* Co3TeO8 (space group R-3m, No. 166): r²SCAN+U+rVV10 absorptive part of the interband relative permittivity at 3 eV 2.3, absorptive part of the interband relative permittivity at 5 eV 5.6
* BaB2Se4 (space group Cc, No. 9), Nd incorporated on the Ba sublattice, growth conditions giving the lowest defect formation energy: r²SCAN+rVV10 with HSE06 band edges formation energy for EF in the middle of the band gap 1.68 eV
* La3As2Te (space group P-3m1, No. 164): r²SCAN+rVV10 (remark: metallic, and in good metals electrons carry most of the heat) electronic part of the thermal conductivity (WF law, r2SCAN, 300 K) 29 W m-1 K-1, B/G 1.73, longitudinal speed of sound 4.38 km/s, transverse sound velocity 2.50 km/s, Debye sound velocity vD 2.78 km/s, characteristic Debye temperature Θ 264 K, minimum lattice thermal conductivity κ_min 0.53 W m-1 K-1
* PtS2 (space group R-3m, No. 166), Br incorporated on the S sublattice: r²SCAN+rVV10 with HSE06 band edges emission FWHM at 300 K for hole capture in charge state 0 0.35 eV
* CsCaRhF6 (space group Imma): DFT (r2SCAN) atomic volume 18.0 Å³ per atom
* AgScSe2 (space group P-3m1), Se vacancy: r²SCAN with HSE06 band edges (remark: further charges may be stable) transition level (2+/0) above Ev 0.43 eV, transition level (2+/0) below Ec 1.09 eV
* PtAu5Zn6 (space group Immm): DFT (r2SCAN) compression modulus 140 GPa
* CaVO3 (space group C2/m, No. 12), (021)-oriented surface, 2 O termination above O: DFT (r2SCAN) work function 4.05 eV
* LaSbTe (space group P4/nmm, No. 129): PBEsol with spin–orbit coupling ΔSC 0.020 meV, London penetration length 54 nm, superconducting coherence length 6500 nm, phonon-enhanced Sommerfeld coefficient 2.7 mJ/(K² mol of formula units), density of states at the Fermi level for both spins 0.27 per eV per atom, ħω_p 4.3 eV
* Y2GaGe2 (space group Immm, No. 71): optB86b-vdW atomic volume 21.3 Å³ per atom
* Y3ScZn4 (space group R-3m, No. 166): DFT (r2SCAN) average Bader volume per Y atom 17.2 Å³, average Bader volume per Sc atom 13.5 Å³, average Bader volume per Zn atom 27.0 Å³
* YFe (space group P6_3/mmc, No. 194): r²SCAN+rVV10 minimum Fe–Fe interatomic distance 2.22 Å, nearest-neighbour Y–Fe distance 2.95 Å
* RuTaO4 (space group I41md): DFT (PBEsol) (remark: doubtful) lowest zone-center optical phonon frequency (negative if imaginary) 129.0 cm-1
* SmCoIn5 (space group P4/mmm, No. 123): DFT (r2SCAN) absorptive part ε2 of the interband dielectric function averaged from 800 to 2500 nm 30
* CaZn3 (space group Pm-3m): hybrid DFT (HSE06) theoretical band-gap energy 0.00 eV
* LuSbO4 (space group C2/c, No. 15): revPBE0+SOC highest Γ-point phonon frequency of the simulation cell 754.2 cm-1
* K3CdCl5 (space group I4/mcm, No. 140): hybrid DFT (HSE06) theoretical band-gap energy 4.72 eV
* ScCuIn2 (space group Cmcm): DFT (r2SCAN) abs(CQ) for Cu 10.1 MHz, frequency of the uppermost Cu NQR line 5.45 MHz, EFG tensor eigenvalue Vzz for In 7.70 ×10²¹ V/m², asymmetry parameter of the electric field gradient at In 0.09, abs(CQ) for In 144 MHz, frequency of the uppermost In NQR line 23.9 MHz
* AgBi2Se3Cl (space group P2_1/m, No. 11), hole carriers: HSE06 with spin–orbit coupling thermopower at 600 K for a doping level of 1e+18 cm⁻³ 704 μV K⁻¹, thermopower at 600 K for a doping level of 1e+19 cm⁻³ 508 μV K⁻¹, thermopower at 600 K for a doping level of 1e+20 cm⁻³ 311 μV K⁻¹, thermopower at 600 K for a doping level of 1e+21 cm⁻³ 119 μV K⁻¹
* Cs3HS2O8 (space group C2/m): DFT (r2SCAN) valence-band separation Ev1 − Ev2 0.00 eV
* Ca11Al14O32 (space group C2, No. 5), La incorporated on the Ca sublattice, 4c site (0.13, 0.36, 0.39), most favorable growth conditions for this defect: r²SCAN with HSE06 band edges (remark: further charges may be stable) formation energy for EF in the middle of the band gap -1.20 eV
* Rb2TlSbCl6 (space group P21/c): r²SCAN+rVV10 number of electrons in occupied 4p states per Rb atom 6.0, DOS-weighted average of E − E_VBM over occupied Rb 4p states -10.32 eV, number of electrons in occupied 6s states per Tl atom 1.9, DOS-weighted average of E − E_VBM over occupied Tl 6s states -4.08 eV, number of electrons in occupied 6p states per Tl atom 0.8, number of electrons in occupied 5s states per Sb atom 1.9
* SrMgZn17 (space group R3m, No. 160): DFT (r2SCAN) reflection dip wavelength λ_dip 740 nm, reflectivity at the dip 73 %
* KSrIr3Si3 (space group P4/nmm, No. 129), (001)-oriented surface: r²SCAN+rVV10 surface energy per unit area 0.13 J/m2
* HfPd5Sb (space group P4/mmm, No. 123): DFT (r2SCAN) N_5d(EF) of Hf in states/(eV·Hf atom) 0.29, N_4d(EF) of Pd in states/(eV·Pd atom) 0.17, N_5s(EF) of Sb in states/(eV·Sb atom) 0.11, N_5p(EF) of Sb in states/(eV·Sb atom) 0.43
* Y2CuSb4 (space group P-4m2, No. 115): r²SCAN+rVV10 (remark: metallic, and in good metals electrons carry most of the heat) B/G 1.94, longitudinal speed of sound 4.27 km/s, transverse sound velocity 2.36 km/s, Debye sound velocity vD 2.63 km/s, characteristic Debye temperature Θ 268 K, minimum lattice thermal conductivity κ_min 0.59 W m-1 K-1
* RuAl3 (space group Cmcm): DFT (r2SCAN) nearest-neighbour Ru–Al distance 2.53 Å
* YMg3In2 (space group C2/m): DFT (r2SCAN) (remark: metallic, and in good metals electrons carry most of the heat) B/G 1.69, longitudinal speed of sound 4.43 km/s, transverse sound velocity 2.55 km/s, Debye sound velocity vD 2.83 km/s, characteristic Debye temperature Θ 292 K, minimum lattice thermal conductivity κ_min 0.64 W m-1 K-1
* ordered W0.75Mo0.25Se2 (space group P-6m2, No. 187), one molybdenum and one tungsten atom with their lattice sites swapped, charge: 0: r²SCAN+rVV10 energy required to interchange two atoms on nearby lattice sites -0.03 eV
* Zr3NiPtAuAl3 (space group P-6, No. 174): DFT (r2SCAN) atomic volume 17.4 Å³ per atom
* MgBeSi2P4 (space group I-4, No. 82), Si vacancy, Wyckoff position 2d (0, 0.5, 0.75), growth conditions most favorable for the defect: r²SCAN with HSE06 band edges formation energy in the +2 charge state with the Fermi level at the valence band maximum 0.85 eV, formation energy in the +1 charge state with the Fermi level at the valence band maximum 1.35 eV, formation energy in the 0 charge state with the Fermi level at the valence band maximum 2.02 eV, formation energy in the -1 charge state with the Fermi level at the valence band maximum 4.15 eV, formation energy in the -2 charge state with the Fermi level at the valence band maximum 6.43 eV, formation energy in the -3 charge state with the Fermi level at the valence band maximum 8.80 eV
* CaLaIrGe2 (space group C2/m, No. 12): DFT (r2SCAN) bulk resistivity times mean free path along the axis where the product is largest 75.7 ×10⁻¹⁶ Ω m²